Simulation summary

BiTeI [P3m1] by rev-vdW-DF2 → unit cell volume 114.8 Å³, number of atoms in the cell 3
Fe3Ti2P2 [R3m] by r2SCAN-L → unit cell volume (hexagonal axes, 21 atoms) 252.2 Å³
CuAl3W10Ti2 [Fmm2] by HSE06 → unit cell volume (Z = 4) 973.4 Å³, volume per atom 15.21 Å³
BeEuGe [P63/mmc] by r2SCAN → unit cell volume (6 atoms) 121.1 Å³
In2MgCu2S5 [Cm] by r2SCAN → unit cell volume 430.4 Å³, number of atoms in the cell 20, volume per atom 21.52 Å³
YInSc2Te2 [P4mm] by LDA → unit cell volume 148.7 Å³, number of atoms in the cell 6
Tl2GeTe3 [Pnma] by r2SCAN+rVV10 → unit cell volume (48 atoms) 1552 Å³, volume per atom 32.34 Å³
ordered Sn0.625Si0.375 [P3m1] by GFN1-xTB (tight binding) → unit cell volume 467.8 Å³, number of atoms in the cell 16, volume per atom 29.24 Å³
L12 TiPt3 [Pm-3m] by LAK → unit cell volume 62.35 Å³, number of formula units Z 1
PtPd3K2Se6 [R-3m] by r2SCAN+rVV10 → unit cell volume (hexagonal axes) 889.9 Å³, number of atoms in the cell 36, volume per atom 24.72 Å³
VTiO4 [I-4m2] by PET-OMat-S (machine-learned potential) → unit cell volume (12 atoms) 139.3 Å³
AlRh2Pt3 [Cmmm] by SevenNet-0 (machine-learned potential) → unit cell volume 354.1 Å³, number of atoms in the cell 24
Ta2SrO6 [P4/mmm] by TPSS → unit cell volume 125.7 Å³, number of atoms in the cell 9
orthorhombic PdSi by r2SCAN → unit cell volume 118.1 Å³, number of atoms in the cell 8
YK3F6 [P21/c] by r2SCAN+rVV10 → unit cell volume 361.8 Å³, number of atoms in the cell 20, volume per atom 18.09 Å³
InPtLaSi2 [Pmm2] by PBE → unit cell volume 206.1 Å³, number of atoms in the cell 10, volume per atom 20.61 Å³
Cs2SnI6 [Fm-3m] by PBEsol → unit cell volume 1543 Å³, number of formula units Z 4
Sn5Mn3Li6O16 [P1] by r2SCAN+U → unit cell volume 330.6 Å³, number of formula units Z 1
ordered Hg0.8Cd0.2Te [Ima2] by r2SCAN+rVV10 → unit cell volume 1568 Å³, number of atoms in the cell 40, volume per atom 39.21 Å³
fluorite TiO2 by MS2 → unit cell volume (12 atoms) 111.0 Å³
Ag5F3Br2 [C2/m] by SevenNet-l3i5 (machine-learned potential) (remark: doubtful: it relaxed to a cell whose proportions differ from the given one's by over 8%) → unit cell volume 385.1 Å³, number of formula units Z 2
AuIr2Te4 [Fd-3m] by r2SCAN+rVV10 → unit cell volume 1403 Å³, number of atoms in the cell 56
Ni5Pt [Pmmm] by PBE → unit cell volume (6 atoms) 70.82 Å³
BiAu2Pd2 [P4/mbm] by r2SCAN → unit cell volume (Z = 2) 188.9 Å³